Calculated properties

Within r²SCAN+rVV10, a Na (110)/ZrH2 (112) stack, coincidence cell 4 is found to have a work of separation of 0.995 J/m², a shortest distance across of 2.29 Å and a contact potential of -0.260 eV.

Within DFT (r2SCAN), K4IO6 (R-3c) is found to have a quadrupole coupling size (O) of 7.47 MHz and a highest NQR line (O) of 2.08 MHz.

Within r²SCAN+rVV10 with HSE06 band edges, La4Ti3O12 (0001) covered by SnSe (100) [Pnma] is found to have a valence offset (film less substrate) of 2.38 eV and a conduction offset (film less substrate) of -1.14 eV.

Rb2Mg(H2P2O7)2·2H2O (P-1) was studied in r²SCAN shifted to the HSE06 gap, where its refractive index at 589 nm (at 45° from a) equals 1.50, its refractive index at 589 nm (at 48° from b) equals 1.51 and its refractive index at 589 nm (at 23° from c) equals 1.54.

Within AMSET without the carriers' screening of phonons (r²SCAN's bands fitted to HSE06's, with spin-orbit coupling), Cu2AuVSe4 (P-42m) (temperature: 600, bands: hse06, carriers: holes, doping: 19) is found to have a Seebeck coefficient with 10¹⁹ holes per cm³ at 600 K by AMSET of 437 μV/K, a peak power factor with holes at 600 K by AMSET of 36.3 μW/(cm K²), a peak power factor with holes at 600 K by AMSET along the best axis of 52.2 μW/(cm K²), a ratio of the best axis's peak power factor with holes at 600 K by AMSET to the worst axis's at that doping of 1.8 and a peak figure of merit with holes at 600 K for an assumed lattice of 1.12.

Bi6UO12 (R-3) was studied in DFT (r2SCAN), where its shear modulus equals 28 GPa and its Young's modulus equals 73 GPa.

ZnAu2Sn (Fm-3m) was studied in WC, where its formation energy equals 0.0 eV per atom.

Within DFT (r2SCAN), the (131) surface of Fe3Al2Si4 (Cmcm) (no spin) is found to have a surface energy of 2.1 J/m².

Tl2U3WO12 (P-1) was studied in r²SCAN+U shifted to the HSE06 gap, where its refractive index at 589 nm (at 31° from c) equals 2.11, its refractive index at 589 nm (at 52° from b) equals 2.12 and its refractive index at 589 nm (at 59° from c) equals 2.14.

Tl2Au2UTe4 (C2/m) was studied in r²SCAN+rVV10, where its sizes of spin moments (with spin-orbit coupling, U) equals 2.07 μB.

Within r²SCAN+rVV10, amorphous (HfO2)0.66(SiO2)0.34 (remark: a learned potential made the glass) is found to have a harmonic heat capacity (500 K) of 0.401 J/(g K) and a harmonic heat capacity (600 K) of 0.419 J/(g K).

ordered Mg0.5Cd0.5S (P3m1) (temperature: 300) was studied in Boltzmann equation in r²SCAN+rVV10, where its mean lattice thermal conductivity at 300 K by the Boltzmann equation in r2SCAN equals 9.53 W/(m K), its lattice thermal conductivity in r2SCAN with dispersion forces at 300 K in the worst direction equals 5.00 W/(m K), its ratio of the lattice thermal conductivity in r2SCAN with dispersion forces at 300 K in the best direction to that in the worst equals 2.4, its mean width of the phonons, as a share of their frequency, in r2SCAN with dispersion forces at 300 K equals 1.0 % and its share of the lattice thermal conductivity that is tunnelling between modes at 300 K by the Boltzmann equation in r2SCAN equals 0.91 %.

Within DSH+SOC, half-Heusler TiPtGe (+3% biaxial strain in the (110) plane, other dimensions held) is found to have a calculated band gap of 1.1 eV.

SrPuO2Cl (P21/m) was studied in r²SCAN shifted to the HSE06 gap, where its calculated onset above band gap equals 0.09 eV, its onset of direct absorption at 10 per μm equals 2.56 eV, its direct absorption at 589 nm equals 0.00 per μm and its efficiency of an ideal solar cell 0.5 μm thick by direct absorption equals 15.2 %.

PtCuGa (C2/m) was studied in DFT (r2SCAN), where its states at the Fermi level equals 0.27 per eV per atom.

EuSn2I6 (R-3m) was studied in r²SCAN+rVV10, where its sizes of spin moments (with spin-orbit coupling, Eu) equals 6.89 μB and its net spin moment (with spin-orbit coupling) equals 6.97 μB per formula unit.

LiSr2NTe (P4/mmm) was studied in DFT (r2SCAN), where its energy above hull equals 40 meV/atom, its cohesive energy equals 3.62 eV/atom, its density equals 4.51 g/cm³ and its formation energy with spin-orbit coupling equals -1.167 eV/atom.

Within DFT (r2SCAN), Sc3Mg2Rh (Cmmm) is found to have a field gradient Vzz (Rh) of 2.04 ×10²¹ V/m² and a field gradient's asymmetry (Rh) of 0.31.

amorphous (La2O3)0.39(Sc2O3)0.31(Al2O3)0.3 was studied in r²SCAN with HSE06's shift (remark: a learned potential made the glass), where its calculated Tauc gap equals 5.410 eV and its refractive index at 633 nm equals 1.946.

Within DFT (r2SCAN), Hf8Rh3Ag (P4/mmm) is found to have a formation energy of -0.5 eV per atom.

CrPd5Se (P4/mmm) was studied in DFT (r2SCAN), where its largest spin moment within a sphere equals 3.55 μB.

LiInP2 (P-421m) was studied in r²SCAN+rVV10, where its bulk modulus equals 41 GPa.

Within rVV10, N (C2/c) (at 2 GPa) is found to have a lowest optical phonon at the zone centre (negative if imaginary) of 84.78 cm⁻¹.

A-type Pr2O3 (P-3m1) was studied in hybrid DFT (HSE06) (remark: 4f levels left out), where its calculated least direct gap equals 5.54 eV.

Within DFT (r2SCAN), Cu3Ni3S8 (R-3m) is found to have a plasma frequency of 2.78 eV, a rms Fermi velocity of 3.02 ×10⁵ m/s, a resistivity times mean free path of 21.0 ×10⁻¹⁶ Ω m², a lowest plasma frequency of 2.55 eV, a highest plasma frequency of 2.89 eV and a resistivity times mean free path along best axis of 19.3 ×10⁻¹⁶ Ω m².

YTiSbO6 (P-31c) was studied in DFT (r2SCAN), where its mean longitudinal polar phonon equals 73 meV.

Within hybrid DFT (HSE06), Pd9InSb2 (P-3m1) (+6.75% shear strain between [0001] and [1-100]) is found to have a calculated band gap of 0.0 eV.

Within hybrid DFT (HSE06), a neutral Pd vacancy (next to 3 Cu, 1 Ni and 8 Pd) in Pd6NiCu (C2/m) (32-atom cell) (remark: doubtful) is found to have a net spin moment of the cell of 11.47 μB.

Within hybrid DFT (HSE06), Ag2HgGeS3Se (Cm) is found to have a calculated smallest direct gap of 1.056 eV.

Within DFT (r2SCAN), HgPtTeO6 (P-31c) is found to have a formation energy of -0.8 eV per atom.

MgZnGeSiAs4 (I-4) (+2.4% uniaxial strain along [110]) was studied in hybrid DFT (HSE06), where its calculated band gap equals 1.6 eV.

Within DFT (r2SCAN), CrFe4Rh5 (P4/mmm) is found to have a mean Bader charge (Cr) of 0.92 e, a mean Bader charge (Fe) of 0.68 e and a mean Bader charge (Rh) of -0.73 e.